Computed values

We ran r2SCAN on Al3Au4SnSr2 in P-4m2 and found that its bulk modulus B is 79 GPa.